Computed values

hexagonal Li-Ba-Bi compound LiBaBi in P6$_3$/mmc, #194 by r²SCAN+rVV10 -> magnetic moment 0.0 μB per atom
rhombohedral germanium triphosphide in R$\bar{3}$m, #166 by r2SCAN -> magnetic moment 0.0 μB per atom
tetragonal strontium titanium vanadium oxide Sr$_2$TiVO$_6$ in P4/mmm, #123 by r2SCAN -> magnetic moment 0.1 μB per atom
KBiS2 in C2/c by r²SCAN+rVV10 -> magnetic moment 0.0 μB per atom